DFT results

Task: estimate the r2SCAN+rVV10 result for Ca3MgSe4 (P4/mmm).
Answer: volume of the unit cell 196.2 Å³ and number of atoms in the cell 8

Q: What does MACE-MPA-0 (machine-learned potential) give for HfNb2Ru3N6 (P312, No. 149)?
A: The cell volume (Z = 1) is 125.4 Å³.

Q: What does DFT-PBE give for LaBO3 (P212121, No. 19)?
A: The cell volume is 237.2 Å³ and the number of atoms in the cell is 20.

Q: What does DFT-PBEsol give for Zn4NiAgGa2 (P4/mmm, No. 123)?
A: The cell volume V is 116.7 Å³ and the number of atoms in the cell is 8.

Q: What does DFT-r2SCAN give for Ti4In3 (I4/mmm, No. 139)?
A: The volume of the unit cell (Z = 2) is 268.0 Å³ and the volume per atom is 19.14 Å³.

Q: What does DFT-PBEsol give for LaYAgAl (F-43m, No. 216)?
A: The volume of the conventional unit cell (16 atoms) is 403.1 Å³.

Task: estimate the DFT-r2SCAN result for LaRh3BP (Cmcm).
Answer: unit cell volume (24 atoms) 391.7 Å³

Q: What does DFT-HSE06 give for Sr2Mg5Ga3 (Amm2, No. 38)?
A: The unit-cell volume (Z = 2) is 515.9 Å³.